Q: What does DFT (LDA) give for ordered RhAsSe<sub>0.5</sub>S<sub>0.5</sub> (Pm) (remark: doubtful: it includes the strain energy of another functional's geometry)?
A: The energy of mixing from RhAsS and RhAsSe in the Pmn21 structure is 11.49 meV/atom.